| formula | space group | method | resistivity times mean free path along worst axis [×10⁻¹⁶ Ω m²] |
|---|---|---|---|
| Sr2RhPdN | P4/mmm | r2SCAN | 102 |